Compound & Symmetry & Functional & Remark & E_form [eV atom⁻¹] \\
\hline
orthorhombic CaAl2HfO6 (calcium aluminum hafnium oxide) & Pmc21 & r2SCAN & - & -3.44 \\
orthorhombic PtCoGeSi & Pmn21 & vdW-DF-C09 & doubtful: it includes the strain energy of another functional's geometry & -0.46 \\
MoPbO2 & P3m1 & RPA@r²SCAN & - & -1.13 \\
orthorhombic ZrTiPd intermetallic & Cmcm & LAK & doubtful: it includes the strain energy of another functional's geometry & -0.34 \\
monoclinic La4Ni2O9 (lanthanum nickel oxide) & P2/c & r²SCAN+U & - & -2.82 \\
Mg2Ga2Se5 & P-3m1 & r²SCAN+rVV10 & - & -1.04 \\
rhombohedral BaZr4(AsO4)6 & R-3 & r2SCAN & - & -2.33 \\
orthorhombic Rb2CuPo2 & Ibam & PET-MAD-S 1.6 (machine-learned potential) & - & -0.63 \\
monoclinic Rb2NaSbCl6 & P21/c & r²SCAN+rVV10 & - & -1.82 \\
monoclinic Fe3Ni7 intermetallic & C2/m & r2SCAN & - & -0.11 \\
trigonal K3ZnNp2O9 (potassium zinc neptunium oxide) & P-3m1 & r2SCAN & - & -2.47 \\
monoclinic NaIrCl4 (sodium iridium chloride) & C2/m & r²SCAN+rVV10 & - & -1.18 \\